r2SCAN meta-GGA predicts that YPd14Sb (P4/mmm) has a density of states at the Fermi energy including spin-orbit interaction of 0.98 per eV per atom.
TM predicts that P substituting for Ge (PGe) in CaMgGe (P4/nmm) (1 in 8) (remark: doubtful: the moment doesn't fit the electron count, so bands are partly filled on this k-mesh) has a M_tot per cell of 0.685 μB and a highest spin magnetic moment among all atomic sites of 0.023 μB.
HSE06 hybrid DFT gives Rb2TlSb (P2_1/m) a theoretical E_g of 0.89 eV.
r²SCAN+rVV10 with HSE06 band edges gives a Se self-interstitial (Se_i) in ordered SrSe0.75S0.25 (R-3m) (remark: further charges may be stable) a (0/2+) thermodynamic transition level above the valence band edge of 0.27 eV and a (0/2+) thermodynamic transition level below the conduction band edge of 2.82 eV.
r2SCAN meta-GGA gives La2CuN (Cmcm) a magnitude of the N quadrupole coupling constant of 0.997 MHz and a highest NQR transition frequency for N of 0.770 MHz.
r2SCAN meta-GGA gives CoMn2O4 (cobalt manganite) (I4_1/amd) a bulk modulus B_0 of 154 GPa.
r²SCAN+U gives Sr3Fe2HfO9 (P-3m1) a modulus of rigidity of 96.6 GPa, a Young's modulus E of 242 GPa, a negative ratio of transverse to axial strain of 0.25, a calculated density of 6.32 g/cm3, a K of 163 GPa and an elastic anisotropy (universal index) of 0.01.
r²SCAN+rVV10 predicts that Sr2LaUS6 (P2_1/c) has a formation enthalpy of -2.17 eV per atom.